| formula | space group | system | functional | remark | result |
|---|---|---|---|---|---|
| SrAlSiH | P3m1 | ε<sub>biax</sub> = -1.5% in the (0001) plane | r2SCAN | - | energy relative to the unstrained cell 5.008 meV/atom; mean in-plane stress, positive in tension -2.807 GPa |
| chalcopyrite magnesium silicon nitride | - | -0.8% uniaxial strain parallel to [001] | r2SCAN | - | energy relative to the unstrained cell 0.187 meV/atom; uniaxial stress, positive in tension -0.701 GPa |
| PbSn<sub>4</sub>S<sub>5</sub> | I4/mmm | ε<sub>biax</sub> = -0.8% in the (001) plane | MACE-MPA-0 (machine-learned potential) | - | energy relative to the unstrained cell 1.382 meV/atom; mean in-plane stress, positive in tension -1.102 GPa |
| VMoN<sub>2</sub> | P-3m1 | +2.4% biaxial (0001) strain at constant perpendicular cell length | MACE-MPA-0 (machine-learned potential) | - | energy relative to the unstrained cell 23.58 meV/atom; mean in-plane stress, positive in tension 15.47 GPa |
| Hg<sub>6</sub>Si<sub>2</sub>O<sub>7</sub> | C2/m | +2% biaxial (010) strain at constant perpendicular cell length | MACE-MPA-0 (machine-learned potential) | - | energy relative to the unstrained cell 10.69 meV/atom; mean in-plane stress, positive in tension 4.436 GPa |
| ScAlN2 | P3m1 | +0.8% biaxial strain in the (0001) plane | PW91 | - | energy relative to the unstrained cell 1.101 meV/atom; mean in-plane stress, positive in tension 1.709 GPa |
| palladium | - | ε<sub>biax</sub> = +2.25% in the (001) plane | PET-OMat-S (machine-learned potential) | - | energy relative to the unstrained cell 3.214 meV/atom; mean in-plane stress, positive in tension 1.353 GPa |
| InAlSb2 | P-4m2 | -1.5% biaxial strain in the (001) plane | PET-OMAD-S (machine-learned potential) | - | energy relative to the unstrained cell 2.763 meV/atom; mean in-plane stress, positive in tension -0.929 GPa |
| Al<sub>3</sub>PSb<sub>2</sub> | I-4m2 | [001]–[100] shear strain: +1.12% | PET-MAD-S 1.6+D3(BJ) (machine-learned potential) | - | energy relative to the unstrained cell 0.462 meV/atom; shear stress 0.506 GPa |
| epsilon-tantalum nitride | P-62m | [11-20]–[1-100] shear strain: +4.5% | PET-OMat-S (machine-learned potential) | - | energy relative to the unstrained cell 11.45 meV/atom; shear stress 6.839 GPa |
| tetragonal calcium carbide | - | +1.5% uniaxial strain parallel to [110] | PBEsol+D3 | - | energy relative to the unstrained cell 1.066 meV/atom; uniaxial stress, positive in tension 1.471 GPa |
| phi-AgIn2 | I4/mcm | +0.5% biaxial strain in the (001) plane | PBEsol | doubtful | energy relative to the unstrained cell 0.509 meV/atom |